First-principles data

[r²SCAN+rVV10] Ba₄SnP₄ (P4₂/nmc, tetragonal), evaluated at temperature T = 300 K: median mean free path of heat-carrying phonons = 57 nm, median speed of heat-carrying phonons = 2.0 km s⁻¹, median relaxation time τ of the heat carriers = 25 ps
[r2SCAN] RhAsP (P2₁/c, monoclinic), evaluated at temperature T = 600 K: median mean free path of heat-carrying phonons = 63 nm, median speed of heat-carrying phonons = 3.3 km s⁻¹, median relaxation time τ of the heat carriers = 16 ps
[r2SCAN] δ-Pd2Al3 (P-3m1), at 300 K: median mean free path of heat-carrying phonons = 77 nm, median speed of heat-carrying phonons = 3.3 km s⁻¹, median relaxation time τ of the heat carriers = 21 ps
[r2SCAN] ScInO3 (P63/mmc), at 300 K: median mean free path of heat-carrying phonons = 22 nm, median speed of heat-carrying phonons = 3.4 km s⁻¹, median relaxation time τ of the heat carriers = 5.7 ps